DFT results

According to G0W0 from r2SCAN, ScGeSe₃ (P-31m) (start: r²SCAN, carriers: holes) has a hole mass by G0W0, in the lightest direction of 0.78 mₑ, a hole mass by G0W0, in the heaviest direction of 1.72 mₑ, an assured density-of-states mass of the holes by G0W0 of 1.06 mₑ, a complexity factor of the holes by G0W0 of 5.7 and an assured complexity factor of the holes by G0W0 of 1.8.